Lu$_3$Y$_2$LaO$_9$ (Cm); DFT (r2SCAN); conventional cell volume 414.4 Å³; number of atoms in the cell 30